1. chalcopyrite CuBS2, +2.25% (100) biaxial strain: PBEsol static dielectric constant 9.9
2. YMn2Ga2C (P4/mmm): PBEsol lowest optical phonon at the zone centre (negative if imaginary) 139.0 cm⁻¹
3. cubic CaF2, native fluorine interstitial complexed with a vacant calcium site: HSE06 (remark: v_Ca–F_i(-3) may not be converged; shallow levels aren't counted) lowest stable charge -3 e
4. Ca2ZnFeSi4O12 (C2): r2SCAN+U calculated band gap 3.03 eV
5. a-Zr–Si–O (16.7 at.% Zr, 16.7 at.% Si and 66.7 at.% O): r2SCAN+rVV10 (remark: a learned potential made the glass) harmonic heat capacity (500 K) 0.683 J/(g K), harmonic heat capacity (600 K) 0.717 J/(g K)
6. ordered Sn0.5Ge0.125Si0.375 (Pmm2): PET-OMat-S (machine-learned potential) (remark: without LO-TO splitting) highest zone-center phonon 377 cm-1
7. Ac3Si6N11 (P4bm): r2SCAN bulk modulus 166 GPa
8. a-Si0.94Ge0.06O2: r2SCAN+rVV10 (remark: a learned potential made the glass; the cells have voids; this method failed its lab check; its conductivities tend to be low) Allen-Feldman thermal conductivity (600 K) 1.08 W/(m K)
9. Mn2SiSe4 (Pnma): r2SCAN vibrational free energy (50 K) 31 meV/atom, vibrational free energy (100 K) 26 meV/atom, vibrational free energy (200 K) 5 meV/atom, vibrational free energy (298 K) -26 meV/atom, vibrational free energy (600 K) -166 meV/atom, vibrational free energy (1000 K) -410 meV/atom
10. NbCoB (P21/m): r2SCAN mean Bader basin volume (Nb) 12.0 Å³, mean Bader basin volume (Co) 10.8 Å³, mean Bader basin volume (B) 9.9 Å³
11. KLiAg2Cl6 (P1): r2SCAN+rVV10 mean Bader charge (K) 0.88 e, mean Bader charge (Li) 0.92 e, mean Bader charge (Ag) 0.82 e, mean Bader charge (Cl) -0.57 e
12. Rh3Zn (C2/m): r2SCAN electrons per atom (filled shells, Rh 4d) 8.3, band centre from the Fermi level (filled shells, Rh 4d) -2.79 eV, electrons per atom (filled shells, Zn 3d) 10, band centre from the Fermi level (filled shells, Zn 3d) -7.14 eV
13. Mn2Sn3O8 (C2/m): HSE06 calculated band gap 2.04 eV
14. TiGeO4 (Cmmm), bands: hse06, direction: fastest, kelvin: 300, field: 100, length: 50, height: 0.05: ensemble Monte Carlo (on r2SCAN's valleys corrected by HSE06, with an input set by hand) (remark: with an input chosen by hand, still rising where the simulation ends) maximum drift velocity of electrons 1.749 10⁷ cm/s
15. Bi6ZnO4(AsO4)4 (P1): r2SCAN shifted to the HSE06 gap with spin–orbit coupling refractive index at long wavelengths 2.12, electronic permittivity 4.48, refractive index at 589 nm 2.18, birefringence at long wavelengths 0.042, birefringence at 589 nm 0.049, Abbe number 23
16. Ca3Cu2O4Cl2 (I4/mmm), -1% (100) biaxial strain: PBEsol density of states within about 0.4 eV of the Fermi level 0.147 states/eV per atom, energy relative to the unstrained cell 1.406 meV/atom, mean in-plane stress, positive in tension -1.440 GPa